DFT results

amorphous In40O60, Ta_In defect, site-averaged
functional: HSE06
remark: this method failed its lab check; a learned potential made the glass; only 1 of 6 sites gave a value
transition level above valence band (+2/0): 2.67 eV
transition level below conduction band (+2/0): -0.76 eV

ZnO (zinc oxide), Cu_Zn–Sn_Zn pair
functional: HSE06
transition level above valence band (+2/+1): 1.79 eV
transition level below conduction band (+2/+1): 0.74 eV